Simulation summary

MS-PBEl gives SnSi₇ (R3) a unit-cell volume (hexagonal axes) of 472.5 Å³ and a number of formula units Z of 3.
r2SCAN gives matlockite-type BaFCl a unit-cell volume (6 atoms) of 139.9 Å³.
r2SCAN gives CaZnP₂ (R3̄m) a unit-cell volume (hexagonal axes) of 238.3 Å³ and a number of atoms in the cell of 12.
r2SCAN predicts that perovskite calcium metaplumbate has a unit-cell volume (20 atoms) of 273.6 Å³.
r2SCAN predicts that Ga2AlSbAs2 (Cm) has a unit-cell volume (Z = 2) of 297.0 Å³ and a volume per atom of 24.75 Å³.
r2SCAN predicts that Nb3PdC (Cmcm) has a unit-cell volume of 303.0 Å³ and a number of atoms in the cell of 20.
r2SCAN predicts that Rb₂Mg(CO₃)₂ (R3̄m) has a unit-cell volume (hexagonal axes) of 432.6 Å³ and a number of formula units Z of 3.
HSE06 gives Sc₄BiTe₃ (Pmm2) a unit-cell volume (8 atoms) of 207.9 Å³.
r2SCAN gives NiPdSi (P4/nmm) a unit-cell volume (Z = 2) of 82.52 Å³.
r2SCAN predicts that H₄MnBi₃NS₆ (R3) has a unit-cell volume (hexagonal axes) of 900.2 Å³, a number of atoms in the cell of 45 and a volume per atom of 20.00 Å³.
SevenNet-0 (machine-learned potential) gives La₂ScAlO₆ (I4/m) a unit-cell volume of 245.0 Å³ and a number of formula units Z of 2.
r2SCAN predicts that Y3GaS6 (Cmc21) has a unit-cell volume (Z = 4) of 916.8 Å³.
r2SCAN predicts that Ti3Co5 (Cmmm) has a unit-cell volume (16 atoms) of 201.4 Å³.
PBEsol gives KAl4O6I (P6/mmm) a unit-cell volume of 241.9 Å³ and a number of atoms in the cell of 12.
r²SCAN+U+rVV10 predicts that MnVO₄ (Cmcm) has a unit-cell volume (Z = 4) of 278.4 Å³ and a volume per atom of 11.60 Å³.
LDA gives full-Heusler ScNi₂In a unit-cell volume (16 atoms) of 227.3 Å³.
r2SCAN gives Ti₃NbSiC₂ (Cmcm) a unit-cell volume of 361.2 Å³ and a number of atoms in the cell of 28.
PBEsol predicts that Hf₄RhAu (P4/mmm) has a unit-cell volume (Z = 1) of 114.2 Å³.
r2SCAN gives NbFe₉Al₂ (P4/mmm) a unit-cell volume of 148.3 Å³ and a number of formula units Z of 1.
r²SCAN+rVV10 gives Cs₂SeCl₆ (cesium hexachloroselenate(IV)) (Fm3̄m) a unit-cell volume (36 atoms) of 1064 Å³.
PBEsol gives Pt₄GeTe₅ (R3̄m) a unit-cell volume (hexagonal axes, 30 atoms) of 645.2 Å³ and a volume per atom of 21.51 Å³.
r2SCAN gives Zr₃TiSe₈ (Cmmm) a unit-cell volume of 618.7 Å³ and a number of formula units Z of 2.
HSE06 predicts that TiMo₂ (Cmmm) has a unit-cell volume of 185.5 Å³ and a number of formula units Z of 4.
PET-OMat-S (machine-learned potential) gives GdFePt (Imma) a unit-cell volume (Z = 4) of 213.8 Å³.